Calculated properties

We ran MACE-MPA-0 (machine-learned potential) on CoNiSi2 [Pmc21] and found that its conventional cell volume is 94.87 Å³ and its number of atoms in the cell is 8.
We ran PBEsol on MgIr2Ga2 [P4/mbm] and found that its conventional cell volume (10 atoms) is 150.8 Å³ and its volume per atom is 15.08 Å³.